* Mg2Ir5Si3 (No. 36): r²SCAN calculated band gap 0.00 eV
* Mn3OF5 (P1): r2SCAN+U calculated band gap 0.65 eV
* Zn4TeSe3 (No. 215): DD-r2SCANH with spin-orbit coupling calculated band gap 2.28 eV
* HfZr2SiC4 (No. 156), 5 GPa: TPSS calculated band gap 0.67 eV
* Mg5P2Te2 (P42/nmc): r2SCAN+rVV10 calculated band gap 2.25 eV
* Sc4Ni2GaGe4(1 1 0) surface (No. 12), slab thickness = 7.6 Å: HSE12s calculated band gap 0.00 eV
* gallium metaphosphate (GaP3O9) (No. 9): HSE06 calculated band gap 7.26 eV
* C2H4N2S2 (P21/c): GW (G₀W₀@HSE06) calculated band gap 4.50 eV
* InAl6Sb7 (No. 160): HSE06 calculated band gap 1.44 eV
* Fr2NaAsF6 (Fm-3m): HSE06 calculated band gap 5.96 eV
* WSi2N4 (No. 187): r2SCANh calculated band gap 2.51 eV
* Rb2Au2ZrTe4 (No. 21): HSE06 calculated band gap 1.78 eV